DFT results

Crystal & Space group & System & Theory & Energy difference ΔE with respect to the unstrained lattice [meV per atom] & Mean in-plane normal stress in the tension-positive convention [GPa] \\
\hline
VRh & Cmmm, no. 65 & biaxial ε∥ = -3%, (001) plane & PET-OMat-S (machine-learned potential) & 30.68 & -12.05 \\